When NaSbF4 in P21/c is calculated with r²SCAN+rVV10, the shear modulus is 10.2 GPa, the Young's modulus is 26.4 GPa, the Poisson ratio is 0.29, the density is 4.17 g/cm³, the hydrostatic bulk modulus is 18.1 GPa and the universal anisotropy index is 1.7. Experiment gives it a density of 3.85 g/cm³ (calculated from measured unit cell, X-ray cell).
We ran r2SCAN on hexagonal Hf6BP2 in P-62m and found that its shear modulus is 106 GPa, its Young's modulus is 260 GPa, its Poisson ratio is 0.23, its density is 12.3 g/cm³, its hydrostatic bulk modulus is 161 GPa and its universal anisotropy index is 0.11.